Computed values

Cs2PbHgCl6 [P21/m] was studied in r2SCAN+rVV10, where its shear modulus equals 9 GPa and its Young's modulus equals 23 GPa.
Ta₃Cr₃BP₂ [P-62m, no. 189] was studied in r2SCAN meta-GGA, where its shear modulus equals 158.1 GPa and its Young's modulus equals 396 GPa.
NiCoPt2O6 [Cmmm] was studied in r2SCAN+U, where its shear modulus equals 84 GPa and its Young's modulus equals 225 GPa.
Within r2SCAN+rVV10, Ba₂AsCl [P6₃/mmc, no. 194] is found to have a shear modulus of 14.4 GPa and a Young's modulus of 37 GPa.
BaUMoO₇ [Cmcm, no. 63] was studied in r2SCAN+rVV10, where its shear modulus equals 42 GPa and its Young's modulus equals 105 GPa.
Au₃Zn [Pm-3m, no. 221] was studied in r2SCAN meta-GGA, where its shear modulus equals 17 GPa and its Young's modulus equals 49 GPa.
Y₃Ir₄Ga₄ [Immm, no. 71] was studied in DFT (PBE), where its shear modulus equals 30.1 GPa and its Young's modulus equals 84 GPa.
CaGdTi₂O₆ [Pmn2₁, no. 31] was studied in r2SCAN meta-GGA, where its shear modulus equals 96 GPa and its Young's modulus equals 248 GPa.
Within r2SCAN+rVV10, RbAu [Pm-3m, no. 221] is found to have a shear modulus of 10 GPa and a Young's modulus of 26 GPa.
Within r2SCAN meta-GGA, TiCoBe₃ [P4/mmm, no. 123] is found to have a shear modulus of 109 GPa and a Young's modulus of 262 GPa.
Within DFT (PBE), HoTa₄C₅ [C2/m, no. 12] is found to have a shear modulus of 190.9 GPa and a Young's modulus of 465 GPa.
LaAuSn [Pnma, no. 62] was studied in r2SCAN meta-GGA, where its shear modulus equals 34 GPa and its Young's modulus equals 86 GPa.